Mg$_{0.367}$Zn$_{0.633}$SiAs$_{2}$ (space group I$\bar{4}$2d, No. 122), chemically disordered alloy by HSE => gaps to the conduction edge at other points (near k = (0.07, 0, 1)) 1.99 eV, gaps to the conduction edge at other points (zone-boundary point k = (0.5, 0.5, 0)) 2.14 eV
Ca$_{2}$SiF$_{8}$ (space group C2/m, No. 12), at the lattice parameters of Sr$_{2}$SiF$_{8}$ by HSE06+BSE => binding energy of the lowest direct exciton 1.710 eV, refractive index at 589 nm with excitons 1.488
Hg4Te3S (space group R3m) by r2SCAN+rVV10 => colour CIELAB (L*) 67, colour CIELAB (a*) 0.00, colour CIELAB (b*) 5, colour CIELAB (C*) 5
TiVN (space group P4/nmm, No. 129) by r²SCAN => magnetic moment 0.00 μB per atom
NaCa$_{2}$AgBr$_{6}$ (space group R3, No. 146), In$_{\mathrm{Ca}}$ center (site 1 of 2), 1/6 substitution by GGA-PBEsol => substitution energy 4.43 eV
indium(I) selenide (space group Pnnm, No. 58) by r²SCAN (remark: doubtful: it includes the strain energy of another functional's geometry) => formation energy -0.32 eV per atom
monosodium phosphoramidate (space group P6$_{3}$, No. 173) by r²SCAN => bulk modulus 44 GPa
HfTiZn4 (space group Pmmm) by GGA-PBEsol => lowest optical phonon at the zone centre (negative if imaginary) 95.37 cm⁻¹
ordered Nb$_{2}$In$_{0.5}$Ga$_{0.5}$C (space group P$\bar{6}$m2, No. 187) by GGA-PBEsol => lowest optical phonon at the zone centre (negative if imaginary) 74.46 cm⁻¹, resistivity from phonons at 300 K (in the basal plane) 18.50 μΩ cm, resistivity from phonons at 300 K (along c) 53.30 μΩ cm, electron-phonon coupling constant λ 0.364, electrons' mean free path at 300 K 6.253 nm
Ba$_{3}$Te$_{2}$F$_{2}$ (space group C2/m, No. 12) by r2SCAN+rVV10 => energy above hull 82 meV/atom, cohesive energy 4.87 eV/atom, density 5.38 g/cm³, formation energy with spin-orbit coupling -2.947 eV/atom
LiCaBN$_{2}$ (space group I$\bar{4}$m2, No. 119) by PET-OMAD-S (machine-learned potential) => shear modulus (Hill average) 12.81 GPa, Young's modulus (Hill average) 35.93 GPa, elastic constant C11 75.48 GPa, elastic constant C12 61.39 GPa, elastic constant C13 44.93 GPa, elastic constant C33 97.53 GPa
C$_{4}$H$_{4}$CdN$_{10}$ (space group Pbcn, No. 60) by r2SCAN+rVV10 => rms displacement at 298 K (Cd, a) 0.113 Å, rms displacement at 298 K (Cd, b) 0.087 Å, rms displacement at 298 K (Cd, c) 0.118 Å, rms displacement at 298 K (C, a) 0.116 Å, rms displacement at 298 K (C, b) 0.101 Å, rms displacement at 298 K (C, c) 0.104 Å
HfZrB (space group P2/m, No. 10), superlattice, 1/1 stacking by GGA-PBEsol => volume 16.1 Å³ per atom
KSrPTe4 (space group P21/m) by r2SCAN+rVV10 => energy above hull 96 meV/atom, cohesive energy 3.14 eV/atom, density 4.38 g/cm³, formation energy with spin-orbit coupling -0.795 eV/atom
ordered Hf$_{2.5}$Ti$_{0.5}$In$_{2}$ (space group P4/mmm, No. 123) by r²SCAN (remark: metallic, and in good metals electrons carry most of the heat) => bulk over shear modulus 1.99, longitudinal sound speed 4.04 km/s, transverse sound speed 2.21 km/s, mean sound speed 2.47 km/s, Debye temperature 266 K, minimum lattice thermal conductivity 0.62 W/(m K)
Gd$_{3}$(BO$_{3}$)S$_{3}$ (space group P$\bar{1}$, No. 2) by r²SCAN => magnetic moment 0.00 μB per atom